First-principles data

r²SCAN run on ScAs3O9 (No. 9) finished: O 2p PDOS per atom integrated over occupied states = 4.9, centre of gravity of the occupied O 2p states with respect to the top of the valence band = -2.22 eV
r²SCAN run on Ni2ZrSi2 (No. 139) finished: Zr 4d PDOS per atom integrated over occupied states = 3.2, occupied Zr 4d band centre relative to E_F = -2.66 eV, Ni 3d PDOS per atom integrated over occupied states = 8.9, occupied Ni 3d band centre relative to E_F = -2.51 eV, Si 3p PDOS per atom integrated over occupied states = 3.1, occupied Si 3p band centre relative to E_F = -4.19 eV
r2SCAN+U run on rhombohedral La2NiMnO6 (R-3) finished: La 5d PDOS per atom integrated over occupied states = 1.1, centre of gravity of the occupied La 5d states with respect to the top of the valence band = -3.10 eV, La 4f PDOS per atom integrated over occupied states = 0.2, centre of gravity of the occupied La 4f states with respect to the top of the valence band = -2.20 eV, Ni 3d PDOS per atom integrated over occupied states = 8.1, centre of gravity of the occupied Ni 3d states with respect to the top of the valence band = -2.93 eV
r²SCAN run on FeZr3Hf3Te2 (No. 189) finished: Te 5s PDOS per atom integrated over occupied states = 1.6, occupied Te 5s band centre relative to E_F = -13.34 eV, Te 5p PDOS per atom integrated over occupied states = 4.2, occupied Te 5p band centre relative to E_F = -5.27 eV